Computed values

Ba2La3Si7 (space group P-62m), (11-20) surface, ending in La over 2 Si, 2 Si and Ba2Si by r²SCAN → work function 2.97 eV
CdS(0001) covered by Sn by r²SCAN with HSE06 band edges (remark: this method failed a lab check: a barrier's change between two contacts on one III–V crystal; this method failed a lab check: a barrier's change between two nitrides or other such compounds on Si or Ge) → electron barrier 0.16 eV, hole barrier 2.00 eV
MnNbMoO6 (space group P42nm) by r²SCAN+U shifted to the HSE06 gap → calculated onset above band gap 0.14 eV, onset of direct absorption at 10 per μm 2.25 eV, direct absorption at 589 nm 9.0 per μm, efficiency of an ideal solar cell 0.5 μm thick by direct absorption 22.7 %
Cs16NaLi7Ta8O32 (space group P1) by r²SCANh → net moment 0.00 μB/atom